Calculated properties

r2SCAN predicts that Ca3RhIn3Sn2 (P-62m, No. 189) has a n(Rh 4d) per atom summed over filled states of 8.6, a normalized first moment of the occupied Rh 4d projected density of states about E_F of -1.70 eV, a n(In 5s) per atom summed over filled states of 1.2, a normalized first moment of the occupied In 5s projected density of states about E_F of -5.62 eV, a n(In 5p) per atom summed over filled states of 2.3 and a normalized first moment of the occupied In 5p projected density of states about E_F of -2.73 eV. vdW-DF3-opt2 predicts that RuTa4Te4 (Ibam) has a net spin moment of 0.0 μB/atom. r2SCAN + SOC gives hole transport in Sr3Pt2O6 (C2/c, No. 15) (remark: The holes are so heavy that they may hop rather than move in bands, which the calculation assumes) a S (300 K, doping 1e+18 cm⁻³) of 699 uV/K, a S (300 K, doping 1e+19 cm⁻³) of 501 uV/K, a S (300 K, doping 1e+20 cm⁻³) of 305 uV/K and a S (300 K, doping 1e+21 cm⁻³) of 118 uV/K. r2SCAN predicts that TiGaSb (P4/nmm, No. 129) has a N_3d(E_F) of Ti in states/(eV·Ti atom) of 1.39, a N_4s(E_F) of Ga in states/(eV·Ga atom) of 0.030, a N_4p(E_F) of Ga in states/(eV·Ga atom) of 0.40, a N_5s(E_F) of Sb in states/(eV·Sb atom) of 0.011 and a N_5p(E_F) of Sb in states/(eV·Sb atom) of 0.23. BEEF-vdW predicts that ZrNb3C2N2 (P3m1, No. 156) has an E_form of -0.7 eV per atom. PBEsol gives Ta3RuCN3 (Pm, No. 6) (remark: without LO-TO splitting) a highest Γ-point phonon frequency of 694 cm^-1. r2SCAN+rVV10 predicts that Au(100) on Cr(100) has a W_sep of 3.71 J m⁻², a shortest nearest-neighbour distance across the interface of 2.76 angstrom and a work function difference (Au minus Cr) of 1.23 eV. r2SCAN with HSE06 band edges predicts that Si_Sb in rhombohedral Ba2BiSbO6 (under the most favorable growth conditions for the defect) has a ΔE_f(q = -1) with the Fermi energy at the VBM of 3.85 eV.